Q: What does PET-OMat-S (machine-learned potential) give for PtCoAs (F-43m, no. 216)?
A: The volume of the unit cell is 183.7 Å³ and the number of atoms in the cell is 12.

Task: estimate the r2SCAN result for Li<sub>2</sub>Tl<sub>2</sub>SeTe (P4mm, no. 99).
Answer: volume of the unit cell 158.5 Å³ and number of formula units Z 1

Task: estimate the LDA result for Zn<sub>3</sub>Sb<sub>2</sub> (Pn-3m, no. 224).
Answer: volume of the unit cell (10 atoms) 237.2 Å³

Task: estimate the r2SCAN result for FeCo3Ga4 (P4/mmm) (remark: doubtful).
Answer: volume of the unit cell 95.85 Å³ and number of atoms in the cell 8

Task: estimate the HSE06 result for Ni<sub>6</sub>CoFe (P4/mmm, no. 123).
Answer: volume of the unit cell 89.42 Å³ and number of atoms in the cell 8

Q: What does PBEsol give for Al<sub>3</sub>Ir (P6<sub>3</sub>/mmc, no. 194)?
A: The volume of the unit cell (Z = 2) is 122.1 Å³.

Q: What does SOGGA give for Sn5Se5S (Cm)?
A: The volume of the unit cell (22 atoms) is 568.9 Å³ and the volume per atom is 25.86 Å³.

Task: estimate the MEAM (force field) result for Fe<sub>5</sub>Cr<sub>2</sub> (I4/mmm, no. 139).
Answer: volume of the unit cell (14 atoms) 165.0 Å³

Q: What does r2SCAN+rVV10 give for Pr2BeSb4 (P-4m2)?
A: The volume of the unit cell (7 atoms) is 185.6 Å³.

Q: What does r2SCAN give for Sr<sub>4</sub>CaO<sub>5</sub> (C2/m, no. 12)?
A: The volume of the unit cell is 331.9 Å³, the number of formula units Z is 2 and the volume per atom is 16.60 Å³.

Task: estimate the MACE-MPA-0 (machine-learned potential) result for AlBAs<sub>2</sub> (I2<sub>1</sub>2<sub>1</sub>2<sub>1</sub>, no. 24).
Answer: volume of the unit cell (Z = 8) 590.9 Å³ and volume per atom 18.47 Å³

Q: What does r2SCAN give for ScAlGe (Cmcm)?
A: The volume of the unit cell (12 atoms) is 214.4 Å³.

Q: What does PBEsol give for TiNiAl6 (C2)?
A: The volume of the unit cell (48 atoms) is 707.4 Å³.

Task: estimate the PBEsol result for GeSc<sub>2</sub>S<sub>2</sub>Te<sub>2</sub> (I-4m2, no. 119).
Answer: volume of the unit cell (Z = 2) 329.9 Å³ and volume per atom 23.56 Å³

Task: estimate the r2SCAN+U result for MnMg<sub>2</sub>LiO<sub>4</sub> (P4/mmm, no. 123).
Answer: volume of the unit cell 71.36 Å³, number of atoms in the cell 8 and volume per atom 8.920 Å³

Q: What does r2SCAN give for Sc<sub>5</sub>Te<sub>2</sub> (C2/c, no. 15)?
A: The volume of the unit cell (Z = 4) is 703.4 Å³.

Q: What does PBE give for Ni<sub>2</sub>Rh<sub>6</sub>Li<sub>5</sub>C<sub>4</sub> (Cmmm, no. 65)?
A: The volume of the unit cell (34 atoms) is 373.7 Å³.

Q: What does r2SCAN+rVV10 give for Li<sub>2</sub>PoBr<sub>6</sub> (P-31m, no. 162)?
A: The volume of the unit cell is 251.6 Å³, the number of atoms in the cell is 9 and the volume per atom is 27.96 Å³.

Task: estimate the MACE-MPA-0 (machine-learned potential) result for SnCdNa<sub>2</sub>O<sub>4</sub> (I-4, no. 82).
Answer: volume of the unit cell 265.3 Å³ and number of formula units Z 2

Task: estimate the PET-OMat-S (machine-learned potential) result for HgCdSTe (P3m1, no. 156).
Answer: volume of the unit cell 126.2 Å³ and number of atoms in the cell 4

Q: What does PBEsol give for vacancy-ordered double perovskite SnCs<sub>2</sub>Cl<sub>6</sub> (Fm-3m, no. 225)?
A: The volume of the unit cell is 1119 Å³, the number of formula units Z is 4 and the volume per atom is 31.09 Å³.

Q: What does PBEsol give for SnSiO<sub>4</sub> (P2<sub>1</sub>/c, no. 14)?
A: The volume of the unit cell (12 atoms) is 118.2 Å³.

Q: What does r2SCAN+rVV10 give for SnTe3 (P4/mmm)?
A: The volume of the unit cell is 127.2 Å³ and the number of atoms in the cell is 4.

Task: estimate the PBEsol result for V<sub>2</sub>WTaGeSi (Pm, no. 6).
Answer: volume of the unit cell (Z = 2) 170.2 Å³

Q: What does r2SCAN give for ZnNbF6 (P-1)?
A: The volume of the unit cell is 200.5 Å³ and the number of atoms in the cell is 16.

Task: estimate the HSE06 result for BiLuS<sub>3</sub> (R3c, no. 161).
Answer: volume of the unit cell (hexagonal axes) 772.5 Å³, number of atoms in the cell 30 and volume per atom 25.75 Å³

Q: What does r2SCAN give for Cu2CdSiS4 (Ama2)?
A: The volume of the unit cell is 638.6 Å³ and the number of formula units Z is 4.

Q: What does PBE give for chalcopyrite AlCuS<sub>2</sub> (I-42d, no. 122)?
A: The volume of the unit cell (16 atoms) is 302.4 Å³ and the volume per atom is 18.90 Å³.

Q: What does PBE+D3(BJ) give for LaSbN<sub>2</sub>Cl<sub>2</sub> (Pmm2, no. 25)?
A: The volume of the unit cell (6 atoms) is 131.8 Å³.

Q: What does PBE give for Ge2BiSb3Te8 (Cm)?
A: The volume of the unit cell (Z = 2) is 867.7 Å³.

Task: estimate the r2SCAN+rVV10 result for SnK<sub>2</sub>Se<sub>3</sub> (Cmc2<sub>1</sub>, no. 36).
Answer: volume of the unit cell (24 atoms) 784.3 Å³

Q: What does r2SCAN-L give for Ga<sub>2</sub>C (P-3m1, no. 164)?
A: The volume of the unit cell (Z = 1) is 38.86 Å³ and the volume per atom is 12.95 Å³.